Calculated properties

α-KHF2 (space group I4/mcm) by r2SCAN+rVV10 => volume of the conventional unit cell 206.7 Å³, number of formula units Z 4
MnAgAl4 (space group I4/mmm) by SevenNet-0 (machine-learned potential) => volume of the conventional unit cell 204.4 Å³, number of atoms in the cell 12
VTiPtSe$_{6}$ (space group P3m1, trigonal) by rev-vdW-DF2 => volume of the conventional unit cell (9 atoms) 190.3 Å³, volume per atom 21.14 Å³
NaPd (space group Fd$\bar{3}$m, cubic) by AM05+SOC => volume of the conventional unit cell 282.7 Å³, number of formula units Z 8
Ca3Au2Si3 (space group Cmcm) by DFT (r2SCAN) => volume of the conventional unit cell (32 atoms) 708.5 Å³, volume per atom 22.14 Å³
LaNiAl (space group P$\bar{6}$2m, hexagonal) by SevenNet-0 (machine-learned potential) => volume of the conventional unit cell 181.3 Å³, number of formula units Z 3
Fe4CoNi3Pt4 (space group Imm2) by DFT (PBEsol) => volume of the conventional unit cell 299.8 Å³, number of formula units Z 2, volume per atom 12.49 Å³
MnRu$_{5}$Al$_{4}$ (space group P4/mmm, tetragonal) by DFT (r2SCAN) => volume of the conventional unit cell (10 atoms) 132.6 Å³, volume per atom 13.26 Å³
SrCo$_{2}$Ga$_{5}$ (space group Immm, orthorhombic) by DFT (PBEsol) => volume of the conventional unit cell 269.9 Å³, number of atoms in the cell 16, volume per atom 16.87 Å³
zinc telluride (ZnTe) (space group P6$_{3}$/mmc, hexagonal) by DFT (PBEsol) => volume of the conventional unit cell 91.54 Å³, number of atoms in the cell 4, volume per atom 22.89 Å³
CaTlO6Cl (space group P312) by GAM => volume of the conventional unit cell 118.4 Å³, number of formula units Z 1
K$_{2}$TiSe$_{3}$ (space group Cmc2$_{1}$, orthorhombic) by DFT (r2SCAN) => volume of the conventional unit cell (24 atoms) 724.8 Å³
YPtIn (space group P-62m) by DFT-LDA => volume of the conventional unit cell 185.4 Å³, number of formula units Z 3, volume per atom 20.59 Å³
Al$_{4}$NAs$_{2}$P (space group P3m1, trigonal) by HISS => volume of the conventional unit cell (8 atoms) 149.2 Å³, volume per atom 18.65 Å³
olivine-type Mg$_{2}$SiSe$_{4}$ by r2SCAN+rVV10 => volume of the conventional unit cell 647.1 Å³, number of atoms in the cell 28
Mn$_{2}$F$_{5}$ (space group C2/m, monoclinic) by r2SCAN+U => volume of the conventional unit cell 415.0 Å³, number of atoms in the cell 28